First-principles data

Compound, Symmetry, Functional, Remark, K/G, Longitudinal sound velocity [km/s], Transverse speed of sound [km/s], Mean sound speed [km/s], Debye temperature [K], Minimum lattice thermal conductivity [W m-1 K-1]
ZrIrCu2, I4/mmm, r²SCAN, "metallic, and in good metals electrons carry most of the heat", 3.05, 4.78, 2.28, 2.57, 313, 0.87